First-principles data

formula  space group  method  remark  result
CsCr<sub>2</sub>SnO<sub>8</sub>  No. 12  r2SCAN+U  -  site moments (Cr) 0.42 μB
W<sub>3</sub>Pd/a-ZrO<sub>2</sub> stack  -  r2SCAN with HSE06 band edges  a learned potential made the glass; doubtful  hole barrier 3.80 eV